Within r²SCAN+rVV10, CsHo<sub>2</sub>Ag<sub>3</sub>Te<sub>5</sub> (#63) is found to have a mean on-site force constant Φ<sub>ii</sub> of Cs of 31 N/m, a mean on-site force constant Φ<sub>ii</sub> of Ag of 46 N/m, a mean on-site force constant Φ<sub>ii</sub> of Ho of 83 N/m and a mean on-site force constant Φ<sub>ii</sub> of Te of 92 N/m.

Within r²SCAN+U, K<sub>2</sub>Co(HPO<sub>3</sub>)<sub>2</sub>·2H<sub>2</sub>O (#12) is found to have a mean on-site force constant Φ<sub>ii</sub> of K of 43 N/m, a mean on-site force constant Φ<sub>ii</sub> of Co of 183 N/m, a mean on-site force constant Φ<sub>ii</sub> of H of 226 N/m, a mean on-site force constant Φ<sub>ii</sub> of P of 980 N/m and a mean on-site force constant Φ<sub>ii</sub> of O of 385 N/m.